First-principles data

HgMg$_{7}$S$_{6}$Se$_{2}$ (space group P3m1) by SevenNet-l3i5 (machine-learned potential) -> unit cell volume (16 atoms) 392.6 Å³
Li3AcBi2 (space group P-3m1) by PET-MAD-S 1.6 (machine-learned potential) -> unit cell volume 156.9 Å³, number of atoms in the cell 6
W2AlC (space group Cm) by SevenNet-0 (machine-learned potential) -> unit cell volume (8 atoms) 107.1 Å³
RuCo$_{2}$Ni$_{2}$Si$_{10}$ (space group R3m) by PBEsol -> unit cell volume (hexagonal axes, 45 atoms) 589.1 Å³, volume per atom 13.09 Å³
CsO$_{4}$I (space group I4$_{1}$/amd) by HSE06 -> unit cell volume (24 atoms) 559.0 Å³
Mn$_{2}$GeO$_{6}$ (space group Cmmm) by r²SCAN+U -> unit cell volume (Z = 4) 333.7 Å³
AlGaN$_{2}$ (space group P3m1) by r²SCAN -> unit cell volume 43.67 Å³, number of atoms in the cell 4, volume per atom 10.92 Å³
As$_{7}$P (space group P1) by rVV10 -> unit cell volume (8 atoms) 193.4 Å³
PdTeSe (space group P3m1) by SevenNet-l3i5 (machine-learned potential) -> unit cell volume 68.58 Å³, number of atoms in the cell 3
Zn$_{2}$SSe (space group Cm) by Stillinger-Weber (force field) -> unit cell volume (16 atoms) 343.0 Å³
Cs$_{2}$PdAt$_{2}$Cl$_{4}$ (space group I4/mmm) by r²SCAN+rVV10 -> unit cell volume 598.1 Å³, number of atoms in the cell 18
Ba2SrCaU4Pt8 (space group Cmm2) by r²SCAN -> unit cell volume 809.0 Å³, number of formula units Z 2
AgGeAs (space group C2) by r²SCAN+rVV10 -> unit cell volume 256.8 Å³, number of formula units Z 4
VAu (space group P4/nmm) by r²SCAN -> unit cell volume 61.95 Å³, number of atoms in the cell 4, volume per atom 15.49 Å³
YScP$_{2}$O$_{8}$ (space group I$\bar{4}$m2) by PET-OMAD-S (machine-learned potential) -> unit cell volume 268.9 Å³, number of atoms in the cell 24
LaNi$_{2}$Zn$_{5}$ (space group Immm) by r²SCAN -> unit cell volume 260.1 Å³, number of atoms in the cell 16